Simulation summary

Task: estimate the r2SCAN result for Cu2MgGeSe4 (I-42m, no. 121).
Answer: frequency of the strongest IR mode 267 1/cm, IR intensity of the most intense mode 499 km/mol, sum of IR intensities 1344 km/mol and highest polar longitudinal optical phonon frequency 303 1/cm

Q: What does r²SCAN+U and HSE06 give for K2FeF5 (C2/m, no. 12)?
A: The frequency of the strongest IR mode is 475 1/cm, the IR intensity of the most intense mode is 388 km/mol, the sum of IR intensities is 1876 km/mol and the highest polar longitudinal optical phonon frequency is 574 1/cm.

Q: What does r2SCAN give for Ca2PdF6 (Cmce, no. 64)?
A: The frequency of the strongest IR mode is 332 1/cm, the IR intensity of the most intense mode is 571 km/mol, the sum of IR intensities is 2318 km/mol and the highest polar longitudinal optical phonon frequency is 576 1/cm.

Task: estimate the r²SCAN+rVV10 and r²SCAN result for MgHg3Te4 (Pmn21, no. 31).
Answer: frequency of the strongest IR mode 245 1/cm, IR intensity of the most intense mode 208 km/mol, sum of IR intensities 1347 km/mol and highest polar longitudinal optical phonon frequency 259 1/cm

Q: What does r2SCAN give for barite (barium sulfate)?
A: The frequency of the strongest IR mode is 1055 1/cm, the IR intensity of the most intense mode is 853 km/mol, the sum of IR intensities is 3292 km/mol and the highest polar longitudinal optical phonon frequency is 1236 1/cm.

Task: estimate the r²SCAN+rVV10 and r²SCAN result for aluminum arsenite (R-3, no. 148).
Answer: frequency of the strongest IR mode 559 1/cm, IR intensity of the most intense mode 2536 km/mol, sum of IR intensities 3929 km/mol and highest polar longitudinal optical phonon frequency 854 1/cm

Task: estimate the r2SCAN result for barium pyroarsenate (P-1, no. 2).
Answer: frequency of the strongest IR mode 709 1/cm, IR intensity of the most intense mode 668 km/mol, sum of IR intensities 5384 km/mol and highest polar longitudinal optical phonon frequency 925 1/cm

Q: What does r²SCAN+rVV10 and r²SCAN give for Sr4Te2SeS (P2/m, no. 10)?
A: The frequency of the strongest IR mode is 162 1/cm, the IR intensity of the most intense mode is 298 km/mol, the sum of IR intensities is 1786 km/mol and the highest polar longitudinal optical phonon frequency is 223 1/cm.

Q: What does r²SCAN+rVV10 and r²SCAN give for cesium selenocyanate (Pnma, no. 62)?
A: The frequency of the strongest IR mode is 2092 1/cm, the IR intensity of the most intense mode is 417 km/mol, the sum of IR intensities is 825 km/mol and the highest polar longitudinal optical phonon frequency is 2106 1/cm.

Task: estimate the r²SCAN and HSE06 result for orthorhombic manganese germanium nitride.
Answer: frequency of the strongest IR mode 588 1/cm, IR intensity of the most intense mode 687 km/mol, sum of IR intensities 3519 km/mol and highest polar longitudinal optical phonon frequency 801 1/cm

Q: What does r²SCAN+rVV10 and r²SCAN give for Ca4BiNTe (Cmcm, no. 63)?
A: The frequency of the strongest IR mode is 373 1/cm, the IR intensity of the most intense mode is 1405 km/mol, the sum of IR intensities is 5229 km/mol and the highest polar longitudinal optical phonon frequency is 440 1/cm.

Task: estimate the r2SCAN result for K2Cd(SeO3)2 (R-3m, no. 166).
Answer: frequency of the strongest IR mode 730 1/cm, IR intensity of the most intense mode 2916 km/mol, sum of IR intensities 4479 km/mol and highest polar longitudinal optical phonon frequency 822 1/cm

Q: What does r²SCAN+U+rVV10 and HSE06 give for MoN2F5 (Immm, no. 71)?
A: The frequency of the strongest IR mode is 481 1/cm, the IR intensity of the most intense mode is 702 km/mol, the sum of IR intensities is 2169 km/mol and the highest polar longitudinal optical phonon frequency is 770 1/cm.

Q: What does r²SCAN+rVV10 and r²SCAN give for Ba2GeS4 (P21/m)?
A: The frequency of the strongest IR mode is 381 1/cm, the IR intensity of the most intense mode is 402 km/mol, the sum of IR intensities is 2043 km/mol and the highest polar longitudinal optical phonon frequency is 426 1/cm.

Q: What does r²SCAN+rVV10 and r²SCAN give for WMo2Se6 (P3m1, no. 156)?
A: The frequency of the strongest IR mode is 287 1/cm, the IR intensity of the most intense mode is 117 km/mol, the sum of IR intensities is 212 km/mol and the highest polar longitudinal optical phonon frequency is 355 1/cm.

Task: estimate the r2SCAN result for Y2HfO5 (C2/c, no. 15).
Answer: frequency of the strongest IR mode 360 1/cm, IR intensity of the most intense mode 1231 km/mol, sum of IR intensities 7968 km/mol and highest polar longitudinal optical phonon frequency 708 1/cm

Experimentally, GaN (P63mc) has a zone-centre LO phonon of 730 cm⁻¹.
Q: What does r2SCAN give for rock-salt GaN (Fm-3m)?
A: The frequency of the strongest IR mode is 251 1/cm, the IR intensity of the most intense mode is 3170 km/mol, the sum of IR intensities is 3170 km/mol and the highest polar longitudinal optical phonon frequency is 673 1/cm.

Task: estimate the r²SCAN+rVV10 and r²SCAN result for NbTeS4 (P-1, no. 2).
Answer: frequency of the strongest IR mode 231 1/cm, IR intensity of the most intense mode 386 km/mol, sum of IR intensities 1007 km/mol and highest polar longitudinal optical phonon frequency 543 1/cm

Q: What does r²SCAN+rVV10 and r²SCAN give for uranyl fluoride (R-3m, no. 166)?
A: The frequency of the strongest IR mode is 246 1/cm, the IR intensity of the most intense mode is 821 km/mol, the sum of IR intensities is 1755 km/mol and the highest polar longitudinal optical phonon frequency is 1054 1/cm.

Q: What does r²SCAN+U and HSE06 give for Sr2FeAuO6 (C2/m, no. 12)?
A: The frequency of the strongest IR mode is 569 1/cm, the IR intensity of the most intense mode is 2190 km/mol, the sum of IR intensities is 11498 km/mol and the highest polar longitudinal optical phonon frequency is 694 1/cm.

Q: What does r2SCAN give for BaAsF5 (P-1, no. 2)?
A: The frequency of the strongest IR mode is 202 1/cm, the IR intensity of the most intense mode is 434 km/mol, the sum of IR intensities is 1947 km/mol and the highest polar longitudinal optical phonon frequency is 642 1/cm.

Task: estimate the r2SCAN result for BaBi2Ga2O7 (C2, no. 5).
Answer: frequency of the strongest IR mode 587 1/cm, IR intensity of the most intense mode 1172 km/mol, sum of IR intensities 7222 km/mol and highest polar longitudinal optical phonon frequency 774 1/cm

Q: What does r²SCAN+rVV10 and HSE06 give for copper(II) triflate (P-1, no. 2)?
A: The frequency of the strongest IR mode is 1170 1/cm, the IR intensity of the most intense mode is 2102 km/mol, the sum of IR intensities is 7404 km/mol and the highest polar longitudinal optical phonon frequency is 1337 1/cm.

Q: What does r2SCAN give for Sr6GeO8 (Fm-3m, no. 225)?
A: The frequency of the strongest IR mode is 294 1/cm, the IR intensity of the most intense mode is 4343 km/mol, the sum of IR intensities is 9513 km/mol and the highest polar longitudinal optical phonon frequency is 516 1/cm.

Q: What does r2SCAN give for Ca5As3F (I4/mcm, no. 140)?
A: The frequency of the strongest IR mode is 76 1/cm, the IR intensity of the most intense mode is 574 km/mol, the sum of IR intensities is 3774 km/mol and the highest polar longitudinal optical phonon frequency is 365 1/cm.

Task: estimate the r2SCAN result for CaTiGe2O7 (C2, no. 5).
Answer: frequency of the strongest IR mode 718 1/cm, IR intensity of the most intense mode 1957 km/mol, sum of IR intensities 11595 km/mol and highest polar longitudinal optical phonon frequency 906 1/cm